Calculated properties

Formula, Space group, Functional, Remark, Result
Ge₂S₅SbV, No. 156, rev-vdW-DF2, another spin order may be lower, total spin moment 2.00 μB per formula unit
LiTeTl, No. 63, r²SCAN+rVV10, -, total magnetic moment per formula unit 0.00 μB
AlCo₄Y, No. 66, r²SCAN, -, net moment 6.29 μB/formula unit
Ba₂Bi₆Sc, No. 225, r²SCAN+rVV10, -, net moment per formula unit 0.52 μB
Fe2Ir4Au3, C2/m, r²SCAN, another spin order may be lower, total magnetic moment 8.40 μB per formula unit
CoCu₄Ni, No. 166, DFT-LDA, another spin order may be lower, total spin moment per formula unit 1.30 μB
AsO₇VZr, No. 146, r²SCAN, -, magnetic moment 0.00 μB/formula unit
AlCo₂O₄, No. 74, r²SCAN, -, net moment 0.00 μB/formula unit
B₂BaBe₂F₂NiO₆, No. 147, PBEsol+SOC, another spin order may be lower, total spin moment 2.00 μB per formula unit
NaO₆RuSrTc, No. 4, r²SCAN, -, magnetic moment 0.00 μB per formula unit
spinel cadmium iron oxide, No. 227, r²SCAN+U, in its own antiferromagnetic order, net magnetic moment 0.00 μB/formula unit
BiCuTi₃, No. 129, r²SCAN, -, total magnetic moment 0.00 μB per formula unit
Co₂H₆PaV, No. 166, r²SCAN, -, net magnetic moment per f.u. 3.99 μB
AcPd₂, No. 63, r²SCAN, -, total magnetic moment 0.00 μB per formula unit
GdYP2, R-3m, GGA-PBE, -, net moment per formula unit 6.97 μB
Ag₂Br₆Hg₇P₈, No. 12, r²SCAN, -, total magnetic moment 0.00 μB per formula unit
AlBa₃O₅, No. 127, r²SCAN0, -, magnetic moment per formula unit 1.00 μB
F₆HfHg, No. 163, HSE, -, net magnetic moment 0.00 μB/formula unit
Cr₂SSe, No. 99, PBE+D3(BJ), another spin order may be lower, total magnetic moment 0.7 μB per formula unit
BaBeGeO4, I-4, r²SCAN, -, net magnetic moment 0.00 μB per formula unit
spinel MgTe₄Y₂, -, r²SCAN+rVV10, -, magnetic moment per formula unit 0.00 μB
Li2CoCrO4, C2/m, HSE, -, magnetic moment 0.00 μB per formula unit
CaNb2CN2, P-3m1, GGA-PBE, -, total spin moment 0.00 μB/formula unit
Mn₃Ni₂, No. 71, AM05, doubtful, total magnetic moment 0.00 μB/formula unit